Calculated properties

Ge₄SiSn₃ [Pmn2₁] was studied in r²SCAN+rVV10, where its unit cell volume equals 420.6 Å³, its number of atoms in the cell equals 16 and its volume per atom equals 26.29 Å³.

Tl2CdGeTe4 [I-42m] was studied in HSEsol, where its unit cell volume equals 493.6 Å³ and its number of atoms in the cell equals 16.

Within SOGGA, Ge₂Ta [C2/m] is found to have a unit-cell volume of 205.3 Å³ and a number of atoms in the cell of 12.

NaEuPO4 [Ama2] was studied in DFT (r2SCAN), where its cell volume V (Z = 4) equals 373.5 Å³.

GeO₄V [I4̄] was studied in MACE-MPA-0 (machine-learned potential) (remark: doubtful: it relaxed to a cell whose proportions differ from the given one's by over 8%), where its cell volume V (12 atoms) equals 246.3 Å³.

Within DFT-PBEsol, Al₂La₂S [R3̄m] is found to have a cell volume V (hexagonal axes) of 369.7 Å³, a number of formula units Z of 3 and a volume per atom of 24.65 Å³.

Ca2ScBiO6 [R-3] was studied in DFT (r2SCAN), where its volume of the conventional unit cell (hexagonal axes) equals 398.3 Å³ and its number of formula units Z equals 3.

Within DFT (r2SCAN), Au₂ClCs₃ [P4/mmm] is found to have a volume of the unit cell (6 atoms) of 227.4 Å³ and a volume per atom of 37.90 Å³.

Se₄SnTi [P4̄2c] was studied in DFT-PBEsol, where its volume of the conventional unit cell (12 atoms) equals 337.7 Å³ and its volume per atom equals 28.14 Å³.

Within r²SCAN+rVV10, Ag₂InS₄Sn [Pmn2₁] is found to have a cell volume V of 393.9 Å³ and a number of atoms in the cell of 16.

AgSe2TaO7 [Cmcm] was studied in HSE06+D3, where its cell volume V equals 628.2 Å³, its number of formula units Z equals 4 and its volume per atom equals 14.28 Å³.

Within DFT-PBEsol, Ge₉Sn [Cm] is found to have a volume of the unit cell of 484.6 Å³ and a number of formula units Z of 2.